First-principles data

| formula | space group | theory | remark | formation energy [eV/atom] |
|---|---|---|---|---|
| GeBiSbTe4 | R3m, #160 | r2SCAN+rVV10 | doubtful: it includes the strain energy of another functional's geometry | -0.14 |
| intermetallic NaIn2 | F-43m, #216 | r²SCAN | - | -0.15 |